Calculated properties

Compound & Space group & Functional & Hill-averaged shear modulus G$_H$ [GPa] & Young's modulus (Voigt–Reuss–Hill average) [GPa] & Second-order elastic constant C$_{11}$ [GPa] & Second-order elastic constant C$_{12}$ [GPa] & Second-order elastic constant C$_{13}$ [GPa] & Second-order elastic constant C$_{33}$ [GPa] \\
\hline
MgCd$_3$Te$_3$Se & R3m & PET-OMAD-S (machine-learned potential) & 12.21 & 33.25 & 59.30 & 31.03 & 28.64 & 66.55 \\